Calculated properties

We ran r²SCAN on MgZrO3 [R-3] and found that its volume per atom is 11.6 Å³ per atom.
When CaFeAuP [P4/nmm] is calculated with r²SCAN, the EFG Vzz (Ca) is -2.19 ×10²¹ V/m², the EFG asymmetry parameter η at the Ca site is 0.03, the Ca quadrupolar coupling magnitude is 2.17 MHz, the highest Ca NQR frequency is 0.464 MHz, the EFG Vzz (Fe) is 1.02 ×10²¹ V/m² and the EFG asymmetry parameter η at the Fe site is 0.11.
When Ni2PdSn [Fm-3m] is calculated with r²SCAN, the bare conduction-electron plasma energy Ep is 6.40 eV, the ħω of the lowest plasmon is 13.65 eV, the plasmonic FOM (−Re ε/Im ε) at 633 nm is 0.46, the solar-weighted absorptance of an optically thick sample is 37 %, the T_vis of a 10 nm film is 36 % and the mean interband ε″ (800–2500 nm) is 18.
When olivine-type LiNiPO4 is calculated with r²SCAN+U, the shear modulus is 68 GPa and the Young's modulus is 170 GPa.
When NbPdAl [P6_3/mmc] is calculated with SevenNet-0 (machine-learned potential), the wavenumber of the lowest-lying optical phonon at the Brillouin zone centre (negative if imaginary) is 47.64 cm-1.
When valence-band holes in D024 ZrPt3 [P6_3/mmc] is calculated with r²SCAN with spin–orbit coupling (remark: The undoped crystal's own electrons and holes change the coefficient by 10 μV/K or more up to 10²⁰ per cm³ at 300 K, up to 10²¹ at 600 K and up to 10²¹ at 900 K, and the second set's often at heavier doping and lower temperature too. Those values, of which some even have their sign reversed, hang on the overlap, and on giving electrons and holes the same relaxation time. HSE06 gives these bands no gap), the peak relaxation-time-normalized power factor at 300 K is 1e-05 ×10¹⁰ W/(m K² s), the peak relaxation-time-normalized power factor at 600 K is 1.1 ×10¹⁰ W/(m K² s) and the peak relaxation-time-normalized power factor at 900 K is 4.8 ×10¹⁰ W/(m K² s).
We ran r²SCAN on RbCeCu2P2 [P-3m1] and found that its Fermi-level DOS projected onto Ce 5d orbitals (per eV per Ce atom) is 0.14, its Fermi-level DOS projected onto Ce 4f orbitals (per eV per Ce atom) is 1.35, its Fermi-level DOS projected onto Cu 3d orbitals (per eV per Cu atom) is 0.025 and its Fermi-level DOS projected onto P 3p orbitals (per eV per P atom) is 0.041.
When BaPt5In2 [Imm2] is calculated with r²SCAN, the formation energy per atom is -0.67 eV/atom.
When a vacant Cu site in SrCu2GeS4 [P3_221] is calculated with DD-RSH-CAM, the (0/1-) defect level above the top of the valence band is 0.93 eV and the (0/1-) defect level below the bottom of the conduction band is 2.11 eV.
We ran r²SCAN with HSE06 band edges on O on P's site in SrP3 [C2/m] (site 8j at 0.15 0.25 0.99) (remark: further charges may be stable) and found that its (1+/1-) defect level above the top of the valence band is 0.19 eV and its (1+/1-) defect level below the bottom of the conduction band is 0.78 eV.
When VRh6Pt5 [Cmmm] is calculated with r²SCAN, the Fermi-level density of states is 1.00 per eV per atom.
We ran r²SCAN on BaCdO2(011) [Pnma] and found that its surface energy σ is 0.86 J m⁻².